Calculated properties

Within r2SCAN+rVV10, the Mn-Fe compound MnFe3 (Pm-3m, No. 221) is found to have a unit cell volume of 50.60 Å³, a number of atoms in the cell of 4 and a volume per atom of 12.65 Å³.
the platinum gallium selenide PtGaSe (P2_1/c, No. 14) was studied in r2SCAN meta-GGA, where its unit-cell volume equals 225.2 Å³ and its number of atoms in the cell equals 12.
As2Ga3P (P6_3mc, No. 186) was studied in DFT (PBEsol), where its cell volume V equals 261.5 Å³ and its number of formula units Z equals 2.
Within r2SCAN meta-GGA, the silver palladium niobium oxide AgPdNbO4 (Pca2_1, No. 29) is found to have a volume of the conventional unit cell of 697.2 Å³ and a number of atoms in the cell of 56.
Mg4Mn4SnSi2Ge (I4mm) was studied in PET-OMat-S (machine-learned potential), where its conventional cell volume equals 401.7 Å³ and its number of formula units Z equals 2.
Within r2SCAN meta-GGA, AlAsSZn (R3m, No. 160) is found to have a unit cell volume (hexagonal axes, 12 atoms) of 255.4 Å³ and a volume per atom of 21.28 Å³.
Within vdW-DF-C09, the Hf-Ti-Mo-Ni compound HfTiMoNi (P4mm, No. 99) is found to have a unit cell volume (Z = 1) of 62.01 Å³ and a volume per atom of 15.50 Å³.
Within r2SCAN meta-GGA, Co2RhPt (P4/mmm) is found to have a conventional cell volume of 52.20 Å³ and a number of formula units Z of 1.
the strontium titanium oxide Sr2Ti3O8 (C2/m, No. 12) was studied in r2SCAN meta-GGA, where its volume of the conventional unit cell equals 346.1 Å³ and its number of formula units Z equals 2.
beta-N4Si3 was studied in DFT (PBEsol), where its volume of the conventional unit cell (14 atoms) equals 147.9 Å³.
Within PBE+U, Fe5La3O14Si (P3, No. 143) is found to have a unit cell volume of 306.6 Å³ and a number of formula units Z of 1.
Within r2SCAN meta-GGA, the lead magnesium plutonium oxide PbMgPuO6 (P-31c, No. 163) is found to have a volume of the conventional unit cell (18 atoms) of 240.8 Å³.